Simulation summary

Y3Se2S2 (C2/m) | anisotropic Eliashberg theory in r2SCAN | anisotropic Eliashberg Tc with the r2SCAN functional (incl. SOC correction, if any): 0.0 K
orthorhombic La3As2Cl (Immm) | anisotropic Eliashberg theory in r2SCAN | anisotropic Eliashberg Tc with the r2SCAN functional (incl. SOC correction, if any): 0.0 K
orthorhombic NdCoSi2 (Cmcm) | anisotropic Eliashberg theory in r2SCAN | anisotropic Eliashberg Tc with the r2SCAN functional (incl. SOC correction, if any): 2.5 K
Sc3GaN (Pm-3m) | anisotropic Eliashberg theory in r2SCAN | anisotropic Eliashberg Tc with the r2SCAN functional (incl. SOC correction, if any): 0.0 K